DFT results

Task: estimate the BSE on r2SCAN result for Cd5S4Te in I-4.
Answer: sulfur K-edge XANES linear dichroic signal 0.02 Mb and redshift of the first sulfur K-edge peak from the conduction band onset by the Bethe-Salpeter equation -1.5 eV